Crystal, Space group, Theory, Result
RbLaW2O8, P4/nnc, hybrid DFT (HSE06), unit cell volume (24 atoms) 403.7 Å³; volume per atom 16.82 Å³
CdLiRbS2, I-4m2, hybrid DFT (HSE06), volume of the unit cell (Z = 2) 247.3 Å³
VWO4, Cmmm, DFT (PBE), unit-cell volume (12 atoms) 129.9 Å³; volume per atom 10.83 Å³
SbOF, Pca21, r²SCAN+D4, volume of the unit cell 190.1 Å³; number of formula units Z 4; volume per atom 15.84 Å³
In3Tl3Cs8, R3, DFT (PBE), volume of the unit cell (hexagonal axes) 3071 Å³; number of formula units Z 3
RuLuCa2O6, C2/m, DFT (r2SCAN), unit cell volume 251.8 Å³; number of formula units Z 2
LiMg2In2, Cmcm, DFT (r2SCAN), unit cell volume 430.4 Å³; number of formula units Z 4; volume per atom 21.52 Å³
RbCsBr2F4, R-3m, DFT (r2SCAN), volume of the unit cell (hexagonal axes) 534.9 Å³; number of formula units Z 3
LaAgCdAs2, P3m1, hybrid DFT (HSE06), cell volume (Z = 1) 121.6 Å³; volume per atom 24.33 Å³
InAgAu4, Cmmm, HSE12s, cell volume V 219.3 Å³; number of formula units Z 2; volume per atom 18.27 Å³
AlScCO, R-3m, DFT (r2SCAN), "cell volume (hexagonal axes, Z = 6) 278.2 Å³; volume per atom 11.59 Å³"
CuV, P4/mmm, DFT (LDA), conventional cell volume 23.37 Å³; number of atoms in the cell 2; volume per atom 11.69 Å³